Calculated properties

## CaSiF6·2H2O (P21/c)
r²SCAN results
hole mass 4° off the bc-plane normal: 34 m_e
b-axis hole effective mass: 41 m_e

## NaLiCu2I4 (I-42m)
r2SCAN+rVV10 results
hole effective mass in the ab plane: 1.5 m_e
hole effective mass along c: 3.3 m_e

## Gd3Lu13O24 (C2)
r²SCAN results
b-axis hole effective mass: 4.1 m_e
effective hole mass along a direction 5° from the a axis: 4.2 m_e
hole effective mass at 5 degrees from the direction perpendicular to the ab plane: 4.8 m_e

## KAg2PSeS3 (Cm)
r²SCAN results
hole mass 11° off the bc-plane normal: 0.52 m_e
b-axis hole effective mass: 0.56 m_e
hole effective mass at 11° from the c axis: 0.71 m_e

## Pb2(CN2)Br2 (C2/m)
r2SCAN+rVV10 results
hole effective mass along a: 0.31 m_e
b-axis hole effective mass: 1.3 m_e
hole effective mass m_h* normal to the (001) plane: 2.0 m_e

## lithiophilite (LiMnPO4)
r2SCAN+U results
hole effective mass along a: 3.6 m_e
b-axis hole effective mass: 5.7 m_e

## Cs3YSc2Te6 (C2/m)
r2SCAN+rVV10 results
hole effective mass along a: 0.34 m_e
b-axis hole effective mass: 0.35 m_e
hole effective mass m_h* normal to the (001) plane: 3.1 m_e

## Ac(OH)2I (P21/m)
r2SCAN+rVV10 results
hole effective mass along a: 0.81 m_e
b-axis hole effective mass: 1.2 m_e
hole effective mass m_h* normal to the (001) plane: 12 m_e

## Rb2ThI4Br2 (C2/m)
r2SCAN+rVV10 results
b-axis hole effective mass: 0.69 m_e
hole effective mass along c: 1.1 m_e
hole effective mass perpendicular to the bc plane: 18 m_e

## C22H28N4O6 (P-1)
r2SCAN+rVV10 results
effective hole mass along a direction 2° from the a axis: 49 m_e

## Rb2KIrF6 (C2/m)
r²SCAN results
b-axis hole effective mass: 29 m_e
effective hole mass along a direction 2° from the a axis: 36 m_e
hole effective mass at 2 degrees from the direction perpendicular to the ab plane: 47 m_e

## MgCr2V2S8 (Imm2)
r²SCAN results
b-axis hole effective mass: 2.9 m_e
hole effective mass along a: 3.8 m_e
hole effective mass along c: 4.8 m_e

## MgNb4VO12 (P1)
r2SCAN+U results
hole effective mass along a direction 11° from [1−10]: 11 m_e
hole effective mass at 9 degrees from the direction perpendicular to the ab plane: 39 m_e

## Rb2Na2CmO4 (C2/m)
r²SCAN results
b-axis hole effective mass: 2.3 m_e

## TiSiTe3 (R-3)
r2SCAN+rVV10 results
hole effective mass in the ab plane: 1.9 m_e
hole effective mass along c: 25 m_e

## Rb2BO2(OH) (Pnma)
r²SCAN results
hole effective mass along a: 2.1 m_e

## C20H12N2O4Pb (P-1)
r2SCAN+rVV10 results
hole effective mass along a direction 12° from [1−10]: 1.7 m_e
effective hole mass along a direction 13° from the a axis: 17 m_e
hole effective mass at 4 degrees from the direction perpendicular to the ab plane: 37 m_e

## Sr3LaCo2O8 (Cm)
r2SCAN+U results
hole effective mass along c: 0.27 m_e
b-axis hole effective mass: 0.35 m_e

## KSn2I5 (I4/mcm)
r2SCAN+rVV10 results
hole effective mass in the ab plane: 1.4 m_e
hole effective mass along c: 2.5 m_e

## Cr2Se2BrCl (Pmm2)
r2SCAN+rVV10 results
b-axis hole effective mass: 0.22 m_e
hole effective mass along a: 0.34 m_e
hole effective mass along c: 12 m_e

## PdCrTaO6 (P42nm)
r2SCAN+U results
hole effective mass in the ab plane: 8.3 m_e
hole effective mass along c: 9.7 m_e

## K3Ge2Nb3O13 (P-62m)
r²SCAN results
hole effective mass in the ab plane: 20 m_e
hole effective mass along c: 4.2 m_e

## LaAc4N5 (I4)
r²SCAN results
hole effective mass in the ab plane: 0.59 m_e
hole effective mass along c: 1.2 m_e

## TlIn2NpI6 (R3)
r2SCAN+rVV10 results
hole effective mass in the ab plane: 1.7 m_e
hole effective mass along c: 11 m_e

## Rb3ScNb2O8 (P-3m1)
r²SCAN results
hole effective mass in the ab plane: 3.3 m_e
hole effective mass along c: 3.1 m_e

## ZnCoP2O7 (P-1)
r2SCAN+U results
hole effective mass along a direction 11° from [111]: 9.3 m_e
hole effective mass along a direction 14° from [1−10]: 13 m_e
hole effective mass along a direction 18° from [01−1]: 17 m_e

## KNaZrS3 (C2/c)
r2SCAN+rVV10 results
hole effective mass along a direction 6° from [10−1]: 0.95 m_e
hole effective mass along a direction 4° from [101]: 1.3 m_e
b-axis hole effective mass: 2.0 m_e

## Mg2V2O7 (C2/c)
r²SCAN results
b-axis hole effective mass: 5.0 m_e
hole mass 18° off the bc-plane normal: 10 m_e
hole effective mass at 18° from the c axis: 12 m_e

## PdSe2S4Br2 (P-1)
r2SCAN+rVV10 results
hole effective mass along a direction 27° from [1−11]: 1.8 m_e
hole effective mass along a direction 11° from [11−1]: 4.1 m_e
hole effective mass along a direction 5° from [1−1−1]: 4.3 m_e

## Cs2Au2ZrTe4 (C222)
r2SCAN+rVV10 results
b-axis hole effective mass: 0.58 m_e
hole effective mass along a: 1.1 m_e
hole effective mass along c: 1.7 m_e

## MgHgSn2As4 (I-4)
r2SCAN+rVV10 results
hole effective mass in the ab plane: 0.47 m_e
hole effective mass along c: 0.44 m_e

## Ba3NiSb2O9 (P63/mmc)
r2SCAN+U results
hole effective mass in the ab plane: 1.5 m_e
hole effective mass along c: 16 m_e